DFT results

Task: estimate the HSE06 fit to orders result for ThVO3 (Pnma) (transition: Néel).
Answer: mean-field Néel temperature by the fit to orders in HSE06 172 K, Curie-Weiss temperature by the fit to orders in HSE06 -179 K, magnon bandwidth by the fit to orders in HSE06 30 meV and magnon speed by the fit to orders in HSE06 11.5 km/s

Q: What does HSE06 fit to orders give for NaCaAlIrO₆ (#85) (transition: Néel)?
A: The mean-field Néel temperature by the fit to orders in HSE06 is 223 K, the Curie-Weiss temperature by the fit to orders in HSE06 is -410 K, the magnon bandwidth by the fit to orders in HSE06 is 50 meV and the magnon speed by the fit to orders in HSE06 is 28.9 km/s.